We ran DFT-r2SCAN on AuNSr₂ (Cmcm) and found that its Sr 4d partial density of states at the Fermi level per eV per Sr atom is 0.043, its Au 5d partial density of states at the Fermi level per eV per Au atom is 0.005 and its N 2p partial density of states at the Fermi level per eV per N atom is 0.15.

When Sc2GeTe (R3m) is calculated with DFT-r2SCAN, the Sc 3d partial density of states at the Fermi level per eV per Sc atom is 0.23, the Ge 4s partial density of states at the Fermi level per eV per Ge atom is 0.001, the Ge 4p partial density of states at the Fermi level per eV per Ge atom is 0.078, the Te 5s partial density of states at the Fermi level per eV per Te atom is 0.001 and the Te 5p partial density of states at the Fermi level per eV per Te atom is 0.064.

When IrMo₂Ni₆ (Fmmm) is calculated with DFT-r2SCAN, the Mo 4d partial density of states at the Fermi level per eV per Mo atom is 1.02, the Ni 3d partial density of states at the Fermi level per eV per Ni atom is 0.85 and the Ir 5d partial density of states at the Fermi level per eV per Ir atom is 0.76.

When CoAuTe4 (P2/m) is calculated with r2SCAN+rVV10, the Co 3d partial density of states at the Fermi level per eV per Co atom is 0.38, the Au 5d partial density of states at the Fermi level per eV per Au atom is 0.089, the Te 5s partial density of states at the Fermi level per eV per Te atom is 0.013 and the Te 5p partial density of states at the Fermi level per eV per Te atom is 0.23.

When CaNi₂PSi (I4mm) is calculated with DFT-r2SCAN, the Ca 3d partial density of states at the Fermi level per eV per Ca atom is 0.35, the Ni 3d partial density of states at the Fermi level per eV per Ni atom is 0.75, the Si 3p partial density of states at the Fermi level per eV per Si atom is 0.37 and the P 3p partial density of states at the Fermi level per eV per P atom is 0.36.

When Au₂Ba₃Zn₃ (Cmcm) is calculated with DFT-r2SCAN, the Ba 5d partial density of states at the Fermi level per eV per Ba atom is 1.12, the Au 5d partial density of states at the Fermi level per eV per Au atom is 0.054 and the Zn 3d partial density of states at the Fermi level per eV per Zn atom is 0.005.

When AgAu₂ (P3̄m1) is calculated with DFT-r2SCAN, the Ag 4d partial density of states at the Fermi level per eV per Ag atom is 0.045 and the Au 5d partial density of states at the Fermi level per eV per Au atom is 0.072.

We ran DFT-r2SCAN on PtScSi (P6̄m2) and found that its Sc 3d partial density of states at the Fermi level per eV per Sc atom is 0.50, its Pt 5d partial density of states at the Fermi level per eV per Pt atom is 0.14 and its Si 3p partial density of states at the Fermi level per eV per Si atom is 0.20.

We ran DFT-r2SCAN on AlCuPt (C2/m) and found that its Pt 5d partial density of states at the Fermi level per eV per Pt atom is 0.29, its Cu 3d partial density of states at the Fermi level per eV per Cu atom is 0.13 and its Al 3p partial density of states at the Fermi level per eV per Al atom is 0.34.

We ran r2SCAN+U on AmBa₂CoCu₂O₇ (Pmm2) and found that its Ba 5d partial density of states at the Fermi level per eV per Ba atom is 0.005, its Cu 3d partial density of states at the Fermi level per eV per Cu atom is 0.087, its Co 3d partial density of states at the Fermi level per eV per Co atom is 0.033, its Am 6d partial density of states at the Fermi level per eV per Am atom is 0.008, its Am 5f partial density of states at the Fermi level per eV per Am atom is 0.97 and its O 2p partial density of states at the Fermi level per eV per O atom is 0.046.

When Mn₆PtRh₅ (Immm) is calculated with DFT-r2SCAN, the Mn 3d partial density of states at the Fermi level per eV per Mn atom is 0.27, the Rh 4d partial density of states at the Fermi level per eV per Rh atom is 0.66 and the Pt 5d partial density of states at the Fermi level per eV per Pt atom is 0.26.

We ran r2SCAN+rVV10 on Y6CuTe2 (P-62m) and found that its Y 4d partial density of states at the Fermi level per eV per Y atom is 0.97, its Cu 3d partial density of states at the Fermi level per eV per Cu atom is 0.13, its Te 5s partial density of states at the Fermi level per eV per Te atom is 0.010 and its Te 5p partial density of states at the Fermi level per eV per Te atom is 0.071.